Cu2P7 (C2/m)
functional: DFT (r2SCAN)
number of electrons in occupied 3d states per Cu atom: 9.7
normalized first moment of the occupied Cu 3d projected density of states about the VBM: -2.99 eV
number of electrons in occupied 3p states per P atom: 3.5
normalized first moment of the occupied P 3p projected density of states about the VBM: -4.79 eV

Pn-3m Cu2O(111) on a P-3m1 Ba5Nb4O15(0001) substrate
functional: r2SCAN+rVV10
work of separation: 0.99 J m-2
shortest nearest-neighbour distance across the interface: 1.91 Å
interface dipole barrier: 2.48 eV